First-principles data

ZnNiPdF6 [P-31c] | DFT-HSE06 | calculated smallest valence-to-conduction band separation at the same k-point: 4.21 eV